Calculated properties

r²SCAN+rVV10 run on C13H18N2O4 (Cc, no. 9) finished: 2p orbital population per N atom (occupied states) = 3.9, barycentre of the filled part of the N 2p band referenced to the valence band edge E_v = -5.83 eV
r2SCAN run on In2O(TeO3)2 (C2/c, no. 15) finished: minimum Te–O interatomic distance = 1.87 angstrom, minimum In–O interatomic distance = 2.13 angstrom